1. WCoSi4 [P4/mmm]: PBE unit-cell volume 85.35 Å³, number of atoms in the cell 6, volume per atom 14.22 Å³
2. Mn2GaAlPb2 [P4mm]: PBEsol unit-cell volume 110.0 Å³, number of atoms in the cell 6
3. Fe3Ni2 [Fmmm]: PET-OMat-S (machine-learned potential) unit-cell volume 226.3 Å³, number of formula units Z 4
4. B2 YRh: PET-MAD-S 1.6 (machine-learned potential) unit-cell volume (2 atoms) 39.84 Å³, volume per atom 19.92 Å³
5. TcCuAl2 [P4/mmm]: r²SCAN unit-cell volume 53.16 Å³, number of formula units Z 1
6. Ca2Ni3O8 [C2/m]: r²SCAN unit-cell volume (26 atoms) 287.3 Å³
7. In2Al3P3As2 [Imm2]: r2SCAN+D3(BJ)-ATM unit-cell volume (20 atoms) 463.5 Å³, volume per atom 23.17 Å³
8. AlB5As6 [Amm2]: LDA unit-cell volume (Z = 2) 443.9 Å³, volume per atom 18.50 Å³
9. Rb2GaVF6 [R-3m]: r2SCAN+U unit-cell volume (hexagonal axes) 513.0 Å³, number of atoms in the cell 30
10. HfSnS4 [Cmmm]: r²SCAN unit-cell volume (Z = 2) 274.0 Å³
11. Ga3NAs2 [P3m1]: CAM-B3LYP unit-cell volume (Z = 2) 224.8 Å³
12. orthorhombic perovskite BaPuO3: r²SCAN unit-cell volume 337.0 Å³, number of atoms in the cell 20
13. Ga4NP3 [Amm2]: GFN1-xTB (tight binding) unit-cell volume (16 atoms) 324.4 Å³
14. GeSiO4 [Cc]: r²SCAN unit-cell volume 351.0 Å³, number of formula units Z 4, volume per atom 14.62 Å³
15. FeNi2 [I4/mmm]: EAM (force field) unit-cell volume (6 atoms) 66.87 Å³
16. Cd2SSe [R-3m]: PW91 unit-cell volume (hexagonal axes) 267.9 Å³, number of formula units Z 3, volume per atom 22.33 Å³